Calculations on Ca₂AuZn₆ intermetallic (P3̄m1, no. 164) with SevenNet-l3i5 (machine-learned potential) yield a K_0 of 58 GPa.
With GW (G₀W₀@r2SCAN), we obtain for Ho₂O₂Se (P3̄m1, no. 164) (remark: 4f levels left out) a calculated minimum vertical gap between the valence and conduction bands of 3.90 eV, a VBM quasiparticle weight Z of 0.81 and a QP renormalization factor Z_CBM of 0.84.
Calculations on CoAsS (Pmn2₁, no. 31) with r2SCAN + spin-orbit coupling (remark: The undoped crystal's own electrons and holes change the coefficient by 10 μV/K or more up to 10¹⁹ per cm³ at 300 K, up to 10²⁰ at 600 K and up to 10²⁰ at 900 K, and the second set's often at heavier doping and lower temperature too. Those values hang on the gap, and on giving electrons and holes the same relaxation time. r2SCAN usually makes a gap too narrow. HSE06 gives these bands a gap of 0.78 eV) yield a 300 K conductivity-to-relaxation-time ratio (undoped) of 0.46 ×10¹⁸ per Ω m s, a 600 K conductivity-to-relaxation-time ratio (undoped) of 2.5 ×10¹⁸ per Ω m s and a 900 K conductivity-to-relaxation-time ratio (undoped) of 5.7 ×10¹⁸ per Ω m s.
With r2SCAN+rVV10 with HSE06 band edges, we obtain for Ge vacancy in BaSrGeS4 (P21/m) (in the growth that favours it most) (remark: By its imaginary polar vibration the perfect crystal would distort at 0 K, and these numbers are for the undistorted form) a defect formation enthalpy with the Fermi energy at midgap of 1.35 eV.
With PET-OMat-S (machine-learned potential), we obtain for a neutral vacancy on the Fe sublattice (site 1 of 3) in Fe₁₄CoPt intermetallic (Pm3̄m, no. 221) (32-atom cell, μ_i = μ_i(pure element)) a formation energy E_f of 2.00 eV.
With HSE06, we obtain for K3PO3S (R3c) a calculated energy band gap of 5.09 eV.
Calculations on La₆Al₃S₁₄ (lanthanum aluminum sulfide) (P3, no. 143) with r²SCAN yield a single-crystal elastic constant C15 of 1.3 GPa.
With r2SCAN + spin-orbit coupling, we obtain for holes in γ-Si3N4 (Fd-3m) a thermopower at 600 K for a doping level of 1e+18 cm⁻³ of 796 μV K⁻¹, a thermopower at 600 K for a doping level of 1e+19 cm⁻³ of 598 μV K⁻¹, a thermopower at 600 K for a doping level of 1e+20 cm⁻³ of 400 μV K⁻¹ and a thermopower at 600 K for a doping level of 1e+21 cm⁻³ of 205 μV K⁻¹.